Simulation summary

NdRhSi2 (space group Cmcm) / r²SCAN / Bader volume averaged over Nd sites: 19.3 Å³ / Bader volume averaged over Rh sites: 20.8 Å³ / Bader volume averaged over Si sites: 17.2 Å³
MgMnTe2 (space group R3m) / r²SCAN+rVV10 / Bader volume averaged over Mg sites: 7.5 Å³ / Bader volume averaged over Mn sites: 17.4 Å³ / Bader volume averaged over Te sites: 51.9 Å³
Zr2GaC (space group R-3m) / r²SCAN / Bader volume averaged over Zr sites: 13.9 Å³ / Bader volume averaged over Ga sites: 25.0 Å³ / Bader volume averaged over C sites: 14.6 Å³
C7H5O2I (space group P2_1) / r²SCAN+rVV10 / Bader volume averaged over C sites: 10.2 Å³ / Bader volume averaged over H sites: 5.1 Å³ / Bader volume averaged over O sites: 16.7 Å³ / Bader volume averaged over I sites: 42.7 Å³
NaAgSr2Cl6 (space group R3) / r²SCAN+rVV10 / Bader volume averaged over Na sites: 8.9 Å³ / Bader volume averaged over Ag sites: 20.0 Å³ / Bader volume averaged over Sr sites: 19.2 Å³ / Bader volume averaged over Cl sites: 34.2 Å³
NbPt2 (space group Immm) / r²SCAN / Bader volume averaged over Nb sites: 12.3 Å³ / Bader volume averaged over Pt sites: 17.6 Å³
Sc2Pt4ZnSi3 (space group P-4m2) / r²SCAN / Bader volume averaged over Sc sites: 11.5 Å³ / Bader volume averaged over Pt sites: 23.5 Å³ / Bader volume averaged over Zn sites: 11.9 Å³ / Bader volume averaged over Si sites: 11.7 Å³
Fe3Cr2Sb(PO4)6 (space group P1) / r²SCAN+U / Bader volume averaged over Fe sites: 7.5 Å³ / Bader volume averaged over Cr sites: 11.9 Å³ / Bader volume averaged over Sb sites: 8.7 Å³ / Bader volume averaged over P sites: 2.8 Å³ / Bader volume averaged over O sites: 15.3 Å³